Computed values

AMSET without the carriers' screening of phonons (r2SCAN's bands fitted to HSE06's, with spin-orbit coupling) run on CuGaSeS [Cc], temperature: 300, bands: hse06, carriers: electrons, doping: 19 finished: μe (AMSET, 300 K) = 708 cm²/(V s), AMSET electron mobility along the second-best axis at 300 K = 697 cm²/(V s), Fröhlich scattering fraction for electrons in the impurity-free crystal at 300 K = 94 %, polar optical phonon scattering rate of electrons in the pure crystal at 300 K = 14.1 per ps, electron mobility at n = 10¹⁹ cm⁻³ and 300 K (AMSET) = 268 cm²/(V s), σ (AMSET, ne = 10¹⁹ cm⁻³, T = 300 K) = 430 S/cm